Calculated properties

- Y3Ga5ZrO14 (P321): DFT-r2SCAN (remark: signs depend on the cell's orientation) second harmonic generation (SHG) coefficient d11 -1.93 pm/V
- CaBi2TiO6 (R3): DFT-r2SCAN (remark: signs depend on the cell's orientation) second harmonic generation (SHG) coefficient d33 10.3 pm/V, second harmonic generation (SHG) coefficient d31 6.09 pm/V, second harmonic generation (SHG) coefficient d22 -4.14 pm/V, second harmonic generation (SHG) coefficient d11 3.29 pm/V
- TlClO3 (R3m): DFT-r2SCAN (remark: signs depend on the cell's orientation) second harmonic generation (SHG) coefficient d33 3.16 pm/V, second harmonic generation (SHG) coefficient d22 1.82 pm/V, second harmonic generation (SHG) coefficient d31 -1.75 pm/V
- Ca3Sn2O7 (Cmc21): DFT-r2SCAN (remark: signs depend on the cell's orientation) second harmonic generation (SHG) coefficient d32 -0.48 pm/V, second harmonic generation (SHG) coefficient d33 0.40 pm/V, second harmonic generation (SHG) coefficient d31 -0.12 pm/V
- defect chalcopyrite HgGa2S4 (I-4): DFT-r2SCAN (remark: signs depend on the cell's orientation) second harmonic generation (SHG) coefficient d14 25.6 pm/V, second harmonic generation (SHG) coefficient d31 -5.08 pm/V
- CaYAlO4 (I4mm): DFT-r2SCAN (remark: signs depend on the cell's orientation) second harmonic generation (SHG) coefficient d33 2.60 pm/V, second harmonic generation (SHG) coefficient d31 -1.35 pm/V
- BeHg3S4 (I-42m): DFT-r2SCAN (remark: signs depend on the cell's orientation) second harmonic generation (SHG) coefficient d14 -53.4 pm/V
- AgBaP3O9 (P2_12_12_1): DFT-r2SCAN (remark: signs depend on the cell's orientation) second harmonic generation (SHG) coefficient d14 0.11 pm/V
- stibiocolumbite (NbSbO4): DFT-r2SCAN (remark: signs depend on the cell's orientation) second harmonic generation (SHG) coefficient d33 6.75 pm/V, second harmonic generation (SHG) coefficient d31 -5.33 pm/V, second harmonic generation (SHG) coefficient d32 -0.03 pm/V
- ordered ZnTe0.5S0.5 (P-4m2): DFT-r2SCAN (remark: signs depend on the cell's orientation) second harmonic generation (SHG) coefficient d31 23.1 pm/V